Simulation summary

Task: estimate the r2SCAN+U result for KVO(PO4) (Pna21).
Answer: mean field temperature 52 K, Curie Weiss temperature 52 K and magnon bandwidth 53 meV

Q: What does r²SCAN give for τ-Ni<sub>20</sub>Hf<sub>3</sub>B<sub>6</sub>?
A: The volume is 10.2 Å³/atom.